Simulation summary

Q: What does r2SCAN with HSE06 band edges give for a Cu self-interstitial (Cu_i) in Cu3PSe2S2 (Pmn21) (under the most favorable growth conditions for the defect)?
A: The energy of formation for net charge +1 with the electron chemical potential at the VBM is 0.81 eV, the energy of formation for net charge 0 with the electron chemical potential at the VBM is 1.67 eV and the energy of formation for net charge -1 with the electron chemical potential at the VBM is 2.73 eV.

Task: estimate the r2SCAN+rVV10 with HSE06 band edges result for a F-on-Te substitution (FTe) in Cd4Te3S (Pmn21) (Wyckoff position 2a at (0, 0.16, 0.62), chemical potentials most favourable to the defect).
Answer: energy of formation for net charge +1 with the electron chemical potential at the VBM 0.36 eV, energy of formation for net charge 0 with the electron chemical potential at the VBM 1.89 eV and energy of formation for net charge -1 with the electron chemical potential at the VBM 2.81 eV

Q: What does r2SCAN with HSE06 band edges give for S on Al's site in Al5As3S3 (Pmm2) (site 1a at 0 0 0, in the growth that favours it most)?
A: The energy of formation for net charge -3 with the electron chemical potential at the VBM is 8.84 eV.

Task: estimate the r2SCAN with HSE06 band edges result for interstitial O in Ba2Sn3O8 (C2/m) (in the growth that favours it most).
Answer: energy of formation for net charge +2 with the electron chemical potential at the VBM 1.30 eV, energy of formation for net charge +1 with the electron chemical potential at the VBM 0.81 eV, energy of formation for net charge 0 with the electron chemical potential at the VBM 1.91 eV, energy of formation for net charge -1 with the electron chemical potential at the VBM 5.58 eV and energy of formation for net charge -2 with the electron chemical potential at the VBM 8.48 eV

Q: What does r2SCAN with HSE06 band edges give for a F-on-O substitution (FO) in Cu2CaO4 (I41/a) (μ_i fixed by the host's decomposition phases)?
A: The energy of formation for net charge +1 with the electron chemical potential at the VBM is -0.39 eV, the energy of formation for net charge 0 with the electron chemical potential at the VBM is 1.18 eV and the energy of formation for net charge -1 with the electron chemical potential at the VBM is 3.17 eV.

Task: estimate the r2SCAN with HSE06 band edges result for a F-on-O substitution (FO) in Al2Ge2O7 (C2/c) (Wyckoff position 4e (0, 0.67, 0.25), at the chemical potential limit most favorable to the defect).
Answer: energy of formation for net charge +1 with the electron chemical potential at the VBM -1.66 eV, energy of formation for net charge 0 with the electron chemical potential at the VBM 2.65 eV and energy of formation for net charge -1 with the electron chemical potential at the VBM 6.06 eV

Q: What does r2SCAN with HSE06 band edges give for interstitial Pt (Pt_i) in quartz (SiO2) (P3221) (under the most favorable growth conditions for the defect) (remark: further charges may be stable)?
A: The energy of formation for net charge +3 with the electron chemical potential at the VBM is 0.06 eV, the energy of formation for net charge +2 with the electron chemical potential at the VBM is 0.00 eV, the energy of formation for net charge 0 with the electron chemical potential at the VBM is 5.19 eV, the energy of formation for net charge -1 with the electron chemical potential at the VBM is 11.33 eV and the energy of formation for net charge -2 with the electron chemical potential at the VBM is 17.42 eV.

Q: What does r2SCAN+rVV10 with HSE06 band edges give for Bi vacancy in Ca4Bi2O (I4/mmm) (in the growth that favours it most)?
A: The energy of formation for net charge +3 with the electron chemical potential at the VBM is -0.15 eV, the energy of formation for net charge +2 with the electron chemical potential at the VBM is -0.46 eV, the energy of formation for net charge +1 with the electron chemical potential at the VBM is -0.07 eV, the energy of formation for net charge 0 with the electron chemical potential at the VBM is 1.30 eV and the energy of formation for net charge -1 with the electron chemical potential at the VBM is 3.34 eV.

Task: estimate the r2SCAN with HSE06 band edges result for a Si-on-As substitution (SiAs) in SrZr4As6O24 (R-3) (under the most favorable growth conditions for the defect) (remark: further charges may be stable).
Answer: energy of formation for net charge 0 with the electron chemical potential at the VBM 2.42 eV and energy of formation for net charge -1 with the electron chemical potential at the VBM 3.88 eV

Task: estimate the r2SCAN with HSE06 band edges result for a Mg-on-Ga substitution (MgGa) in Ga2SiS (I-42d) (under the most favorable growth conditions for the defect).
Answer: energy of formation for net charge +1 with the electron chemical potential at the VBM 1.94 eV, energy of formation for net charge 0 with the electron chemical potential at the VBM 2.11 eV and energy of formation for net charge -1 with the electron chemical potential at the VBM 2.88 eV

Q: What does r2SCAN with HSE06 band edges give for a F-on-O substitution (FO) in SnCa6O8 (Fm-3m) (Wyckoff position 24e (0.22, 0, 0), at the chemical potential limit most favorable to the defect)?
A: The energy of formation for net charge +1 with the electron chemical potential at the VBM is -2.39 eV and the energy of formation for net charge -1 with the electron chemical potential at the VBM is 5.92 eV.

Task: estimate the r2SCAN+rVV10 with HSE06 band edges result for As vacancy in In4AsP3 (P-43m) (in the growth that favours it most) (remark: further charges may be stable).
Answer: energy of formation for net charge +1 with the electron chemical potential at the VBM 1.50 eV, energy of formation for net charge 0 with the electron chemical potential at the VBM 2.31 eV, energy of formation for net charge -1 with the electron chemical potential at the VBM 3.05 eV and energy of formation for net charge -2 with the electron chemical potential at the VBM 4.73 eV

Task: estimate the r2SCAN with HSE06 band edges result for a La-on-Ca substitution (LaCa) in Ga2Ca3N4 (C2/c) (8f position, fractional coordinates 0.12, 0.36, 0.54, synthesis conditions most favouring the defect) (remark: further charges may be stable).
Answer: energy of formation for net charge +1 with the electron chemical potential at the VBM -1.02 eV and energy of formation for net charge -1 with the electron chemical potential at the VBM 5.49 eV

Task: estimate the r2SCAN with HSE06 band edges result for Cu on Zr's site in CuInZrSe3 (Cmcm) (in the growth that favours it most) (remark: further charges may be stable).
Answer: energy of formation for net charge 0 with the electron chemical potential at the VBM 2.22 eV, energy of formation for net charge -1 with the electron chemical potential at the VBM 2.22 eV, energy of formation for net charge -2 with the electron chemical potential at the VBM 2.23 eV and energy of formation for net charge -3 with the electron chemical potential at the VBM 2.23 eV

Task: estimate the r2SCAN with HSE06 band edges result for a Mg-on-Li substitution (MgLi) in PtLi2H6 (Fm-3m) (μ_i fixed by the host's decomposition phases).
Answer: energy of formation for net charge +1 with the electron chemical potential at the VBM -2.71 eV and energy of formation for net charge 0 with the electron chemical potential at the VBM 1.15 eV

Task: estimate the r2SCAN with HSE06 band edges result for a S self-interstitial (S_i) in Dy2OS2 (Pnma) (under the most favorable growth conditions for the defect).
Answer: energy of formation for net charge +2 with the electron chemical potential at the VBM 0.20 eV, energy of formation for net charge +1 with the electron chemical potential at the VBM 0.82 eV, energy of formation for net charge 0 with the electron chemical potential at the VBM 0.98 eV and energy of formation for net charge -2 with the electron chemical potential at the VBM 5.70 eV

Task: estimate the r2SCAN with HSE06 band edges result for a P vacancy defect (VP) in CuSi2P3 (Cc) (Wyckoff position 4a at (0.12, 0.08, 0.37), chemical potentials most favourable to the defect) (remark: further charges may be stable).
Answer: energy of formation for net charge -1 with the electron chemical potential at the VBM 2.77 eV

Q: What does r2SCAN+rVV10 with HSE06 band edges give for Se vacancy in Ag3VSe3S (R3m) (in the growth that favours it most) (remark: further charges may be stable)?
A: The energy of formation for net charge 0 with the electron chemical potential at the VBM is 1.51 eV.

Task: estimate the r2SCAN+rVV10 with HSE06 band edges result for an In-on-Cd substitution (InCd) in Cd2Mg2TeSe3 (C2) (under the most favorable growth conditions for the defect) (remark: further charges may be stable).
Answer: energy of formation for net charge +1 with the electron chemical potential at the VBM -1.32 eV and energy of formation for net charge -1 with the electron chemical potential at the VBM 3.21 eV

Q: What does r2SCAN with HSE06 band edges give for Tb on La's site in La3Cu3Sb4 (I-43d) (in the growth that favours it most)?
A: The energy of formation for net charge 0 with the electron chemical potential at the VBM is 0.18 eV.

Q: What does r2SCAN with HSE06 band edges give for Tb on Hf's site in Hf2N2Se (P63/mmc) (in the growth that favours it most)?
A: The energy of formation for net charge 0 with the electron chemical potential at the VBM is 1.45 eV and the energy of formation for net charge -1 with the electron chemical potential at the VBM is 1.46 eV.

Task: estimate the r2SCAN with HSE06 band edges result for C on As's site in Zn2SnSiAs4 (I-4) (in the growth that favours it most).
Answer: energy of formation for net charge 0 with the electron chemical potential at the VBM 2.90 eV and energy of formation for net charge -1 with the electron chemical potential at the VBM 2.93 eV

Q: What does r2SCAN+rVV10 with HSE06 band edges give for a Li-on-Cd substitution (LiCd) in Cd7MgTe8 (F-43m) (Wyckoff position 24g (0.0, 0.25, 0.25), chemical potential limit giving the lowest defect formation energy)?
A: The energy of formation for net charge +1 with the electron chemical potential at the VBM is 1.26 eV, the energy of formation for net charge 0 with the electron chemical potential at the VBM is 1.01 eV and the energy of formation for net charge -1 with the electron chemical potential at the VBM is 1.10 eV.

Task: estimate the r2SCAN+rVV10 with HSE06 band edges result for an O vacancy defect (VO) in S2I2O11 (P21/c) (defect on 4e at 0.08, 0.67, 0.68, at the chemical potentials of the phases the host would decompose to) (remark: further charges may be stable).
Answer: energy of formation for net charge +2 with the electron chemical potential at the VBM -2.54 eV, energy of formation for net charge +1 with the electron chemical potential at the VBM -0.93 eV and energy of formation for net charge 0 with the electron chemical potential at the VBM 0.53 eV

Task: estimate the r2SCAN+rVV10 with HSE06 band edges result for a Ge vacancy defect (VGe) in Ge4Se3S (P-1) (most favourable growth environment for this defect, position 2i, (x, y, z) = (0.24, 0.87, 0.38)).
Answer: energy of formation for net charge +2 with the electron chemical potential at the VBM 1.67 eV, energy of formation for net charge +1 with the electron chemical potential at the VBM 2.26 eV, energy of formation for net charge 0 with the electron chemical potential at the VBM 1.50 eV and energy of formation for net charge -2 with the electron chemical potential at the VBM 1.82 eV

Q: What does r2SCAN with HSE06 band edges give for antisite Pd on the Zn sublattice (PdZn) in PdZnSr2O5 (Cmc21) (μ_i fixed by the host's decomposition phases)?
A: The energy of formation for net charge +1 with the electron chemical potential at the VBM is 0.34 eV and the energy of formation for net charge 0 with the electron chemical potential at the VBM is 1.87 eV.

Task: estimate the r2SCAN+rVV10 with HSE06 band edges result for antisite Ba on the Zn sublattice (BaZn) in ZnBa2Sb2 (Ibam) (under the most favorable growth conditions for the defect).
Answer: energy of formation for net charge 0 with the electron chemical potential at the VBM 1.82 eV

Q: What does r2SCAN with HSE06 band edges give for O vacancy in MoO3 (Pna21) (site 4a at 0.25 0.77 0.54, in the growth that favours it most) (remark: further charges may be stable)?
A: The energy of formation for net charge +2 with the electron chemical potential at the VBM is -4.00 eV.

Task: estimate the r2SCAN with HSE06 band edges result for Zn vacancy in ZnC2O4 (P21/c) (in the growth that favours it most) (remark: further charges may be stable).
Answer: energy of formation for net charge +2 with the electron chemical potential at the VBM -1.19 eV, energy of formation for net charge 0 with the electron chemical potential at the VBM 2.40 eV and energy of formation for net charge -2 with the electron chemical potential at the VBM 7.70 eV

Q: What does r2SCAN with HSE06 band edges give for antisite Sc on the Er sublattice (ScEr) in ScEr3K4O8 (R-3m) (under the most favorable growth conditions for the defect)?
A: The energy of formation for net charge 0 with the electron chemical potential at the VBM is 0.04 eV.

Q: What does r2SCAN+rVV10 with HSE06 band edges give for a Sn-on-Bi substitution (SnBi) in Bi2AgSe3Cl (P21/m) (Wyckoff position 2e (0.19, 0.25, 0.93), at the chemical potential limit most favorable to the defect)?
A: The energy of formation for net charge +1 with the electron chemical potential at the VBM is 0.09 eV, the energy of formation for net charge 0 with the electron chemical potential at the VBM is 0.95 eV and the energy of formation for net charge -1 with the electron chemical potential at the VBM is 1.01 eV.

Q: What does r2SCAN with HSE06 band edges give for a C-on-O substitution (CO) in rutile SnO2 (P42/mnm) (under the most favorable growth conditions for the defect)?
A: The energy of formation for net charge +4 with the electron chemical potential at the VBM is -2.90 eV.